CrV2(PO4)3 (C2/c) was studied in r²SCAN+U, where its VB1–VB2 splitting in the spin channel of the VBM equals 0.00 eV.

Within r²SCAN+rVV10, Fr2YbAgCl6 (Fm-3m) is found to have a VB1–VB2 splitting in the spin channel of the VBM of 0.00 eV.

mohrite ((NH4)2Fe(SO4)2·6H2O) was studied in r²SCAN+U+rVV10, where its VB1–VB2 splitting in the spin channel of the VBM equals 0.00 eV and its absolute energy difference between the majority- and minority-spin VBMs equals 1.40 eV.

Within r²SCAN+rVV10, manganese phosphorus triselenide (MnPSe3) (R-3) is found to have a VB1–VB2 splitting in the spin channel of the VBM of 0.00 eV.